{"formula": "MnScN2", "sg": "P-3m1", "xc": "r²SCAN", "largest atomic moment [μB]": 1.98, "magnetisation [T]": 0.00, "lead of parallel spins over the best other order [meV per magnetic atom]": -13}
{"formula": "L12 Ni₃Cr", "xc": "r²SCAN", "largest atomic moment [μB]": 2.56, "magnetisation [T]": 0.59, "size of the spin polarisation at Fermi level [%]": 90, "lead of parallel spins over the best other order [meV per magnetic atom]": 23}
{"formula": "AlHfBa", "sg": "Pnma", "xc": "r²SCAN", "largest atomic moment [μB]": 0.34, "magnetisation [T]": 0.12, "size of the spin polarisation at Fermi level [%]": 33, "lead of parallel spins over the best other order [meV per magnetic atom]": 9}
{"formula": "Co3MoN4", "sg": "Pmn21", "xc": "r²SCAN", "largest atomic moment [μB]": 2.07, "magnetisation [T]": 0.00}
{"formula": "AgO₂", "sg": "P3̄m1", "xc": "r²SCAN+rVV10", "largest atomic moment [μB]": 0.24, "magnetisation [T]": 0.00, "size of the spin polarisation at Fermi level [%]": 0.00, "lead of parallel spins over the best other order [meV per magnetic atom]": -27}
{"formula": "Mn₂Li₆O₅F₃", "sg": "C2/m", "xc": "r²SCAN+U", "remark": "the magnetic order is undecided", "largest atomic moment [μB]": 3.32, "magnetisation [T]": 0.09, "lead of parallel spins over the best other order [meV per magnetic atom]": -19}
{"formula": "LaHfCoSi", "sg": "P21/m", "xc": "r²SCAN", "largest atomic moment [μB]": 0.87, "magnetisation [T]": 0.13, "size of the spin polarisation at Fermi level [%]": 15, "lead of parallel spins over the best other order [meV per magnetic atom]": 10}
{"formula": "Ir₂RhCo", "sg": "P4mm", "xc": "r²SCAN", "largest atomic moment [μB]": 2.05, "magnetisation [T]": 0.50, "size of the spin polarisation at Fermi level [%]": 25, "lead of parallel spins over the best other order [meV per magnetic atom]": 6.6}